ZrPd5Ga in P4/mmm, no. 123 by LDA → cell volume (7 atoms) 107.7 Å³
RbYTe2 in P6_3/mmc, no. 194 by r2SCAN → cell volume 300.8 Å³, number of atoms in the cell 8
PtNi2CuRu4 in P4mm, no. 99 by HSE06 → cell volume (8 atoms) 101.5 Å³
Sc4Ti4Si3Ge in I4mm, no. 107 by r2SCAN → cell volume 437.1 Å³, number of formula units Z 2
NiAg2Cu4 in I4mm, no. 107 by EAM (force field) (remark: doubtful: it relaxed to a cell whose proportions differ from the given one's by over 8%) → cell volume (Z = 2) 190.9 Å³, volume per atom 13.63 Å³
Ag2Sn2SiGe3Te8 in C2/m, no. 12 by r2SCAN → cell volume 860.6 Å³, number of formula units Z 2
NbPt2 in Immm by PBEsol → cell volume (Z = 2) 93.23 Å³
BaSm2Ti4O12 in Pm, no. 6 by r²SCANh → cell volume (Z = 9) 2073 Å³, volume per atom 12.12 Å³
LaGaSe2 in Pmc21 by HSE06+D3 → cell volume (Z = 2) 187.4 Å³, volume per atom 23.43 Å³
C9H13FN6O3 in P-1, no. 2 by r²SCAN+rVV10 → cell volume 551.7 Å³, number of formula units Z 2
CsCr2F6 in C2, no. 5 by r2SCAN → cell volume (Z = 4) 653.4 Å³
WNbS3Se in P3m1 by GFN1-xTB (tight binding) → cell volume (Z = 1) 102.7 Å³
Ti2GaAl in Pmmm, no. 47 by PBE → cell volume 63.90 Å³, number of atoms in the cell 4
W5TaN6 in P3m1 by LDA → cell volume 138.9 Å³, number of atoms in the cell 12
rutile FeF2 by BEEF-vdW → cell volume (6 atoms) 77.64 Å³
SrHfIrAl in F-43m, no. 216 by LDA → cell volume 292.6 Å³, number of atoms in the cell 16, volume per atom 18.29 Å³
Ta3Cu2 in I4/mmm, no. 139 by PBEsol → cell volume 153.1 Å³, number of atoms in the cell 10
Rh2FeGa in Fm-3m, no. 225 by r2SCAN → cell volume 214.7 Å³, number of formula units Z 4
Ca4BiSe2Cl in I4/mmm by r2SCAN → cell volume (16 atoms) 451.3 Å³
Ga3PAs2 in Cc, no. 9 by PBEsol → cell volume (Z = 4) 522.2 Å³, volume per atom 21.76 Å³
SiGe in P-6m2 by PBEsol → cell volume (8 atoms) 171.4 Å³
Hg3Mg6SeS5Te3 in P31m, no. 157 by PBEsol → cell volume (18 atoms) 483.3 Å³
Ba3Lu2S6 in I4/mmm, no. 139 by vdW-DF2 → cell volume 694.1 Å³, number of atoms in the cell 22, volume per atom 31.55 Å³
Co3CuAu4In4 in P2/m, no. 10 by PET-OMat-S (machine-learned potential) → cell volume 228.9 Å³, number of atoms in the cell 12, volume per atom 19.07 Å³